DFT results

With r2SCAN, against HSE06's band edges, we obtain for Pb substituting for Bi in Aurivillius-phase strontium bismuth tantalate in Cmc21, No. 36 a defect donor level below the conduction band edge of 2.52 eV, an energy of the defect's acceptor level (E_VBM = 0) of 1.23 eV and a depth of the defect's deepest level from the nearer band edge of 1.23 eV.
With a hydrogen-like model (on r2SCAN+rVV10's band mass), we obtain for interstitial Li in WZ indium arsenide (remark: a hydrogen-like estimate) a defect donor level below the conduction band edge of 0.00 eV and a depth of the defect's deepest level from the nearer band edge of 0.00 eV.
Calculations on interstitial Cd in MgBeTe2 in I-42d, No. 122 with r2SCAN+rVV10, against HSE06's band edges yield a defect donor level below the conduction band edge of 1.16 eV and a depth of the defect's deepest level from the nearer band edge of 1.18 eV.
With r2SCAN, against HSE06's band edges, we obtain for Co on Ge's site in Bi2Ge3O9 in P63/m a defect donor level below the conduction band edge of 4.12 eV.
With r2SCAN, against HSE06's band edges, we obtain for Ge substituting for Se in Cu2InAlSeS3 in P1, No. 1 a defect donor level below the conduction band edge of 1.79 eV, an energy of the defect's acceptor level (E_VBM = 0) of 1.30 eV and a depth of the defect's deepest level from the nearer band edge of 0.57 eV.
Calculations on interstitial H in Be2Si2C3 in P-4m2, No. 115 with a hydrogen-like model (on r2SCAN's band mass) (remark: a hydrogen-like estimate) yield a defect donor level below the conduction band edge of 0.03 eV and a depth of the defect's deepest level from the nearer band edge of 0.03 eV.
Calculations on interstitial Cl in Y3Si6N11 in P4bm with r2SCAN, against HSE06's band edges yield a defect donor level below the conduction band edge of 3.53 eV, a depth of the defect's deepest level from the nearer band edge of 0.96 eV and an energy of the defect's acceptor level (E_VBM = 0) of 0.96 eV.
Calculations on Cu on Si's site in 3C-SiC in F-43m with r2SCAN, against HSE06's band edges yield a defect donor level below the conduction band edge of 1.94 eV, an energy of the defect's acceptor level (E_VBM = 0) of 1.59 eV and a depth of the defect's deepest level from the nearer band edge of 0.64 eV.
With r2SCAN, against HSE06's band edges, we obtain for interstitial H in Rb2BaPt2(CN)8 in P4/mmm, No. 123 a defect donor level below the conduction band edge of 1.25 eV and a depth of the defect's deepest level from the nearer band edge of 1.25 eV.
Calculations on interstitial Cu in InGa3O6 in P-1 with a hydrogen-like model (on r2SCAN's band mass) (remark: a hydrogen-like estimate) yield a defect donor level below the conduction band edge of 0.03 eV.
With r2SCAN, against HSE06's band edges, we obtain for interstitial H in InAl3Sb4 in Pmn21, No. 31 a defect donor level below the conduction band edge of 0.89 eV, an energy of the defect's acceptor level (E_VBM = 0) of 0.49 eV, a depth of the defect's deepest level from the nearer band edge of 0.49 eV and a formation energy of H_i⁺ at the VBM of 1.44 eV.
With r2SCAN+rVV10, against HSE06's band edges, we obtain for interstitial H in RhSiSe3 in R-3 a defect donor level below the conduction band edge of 0.76 eV, an energy of the defect's acceptor level (E_VBM = 0) of 0.94 eV, a depth of the defect's deepest level from the nearer band edge of 0.75 eV and a ΔE_form(H_i, q = +1, EF = E_VBM) for a H2 gas reservoir of 0.70 eV.
With r2SCAN, against HSE06's band edges, we obtain for interstitial H in Si2BAs in I-42d, No. 122 a defect donor level below the conduction band edge of 0.12 eV, a depth of the defect's deepest level from the nearer band edge of 0.12 eV, an energy of the defect's acceptor level (E_VBM = 0) of 0.51 eV and a formation energy of H_i⁺ at the VBM of 1.39 eV.
Calculations on interstitial Cd in monoclinic copper germanium sulfide with r2SCAN, against HSE06's band edges yield a defect donor level below the conduction band edge of 0.73 eV and a depth of the defect's deepest level from the nearer band edge of 0.47 eV.
Calculations on interstitial Ga in BaZn2O3 in Immm, No. 71 with a hydrogen-like model (on r2SCAN's band mass) (remark: a hydrogen-like estimate) yield a defect donor level below the conduction band edge of 0.01 eV.
Calculations on interstitial Li in MgBeSn2As4 in I-4, No. 82 with a hydrogen-like model (on r2SCAN+rVV10's band mass) (remark: a hydrogen-like estimate) yield a defect donor level below the conduction band edge of 0.01 eV and a depth of the defect's deepest level from the nearer band edge of 0.01 eV.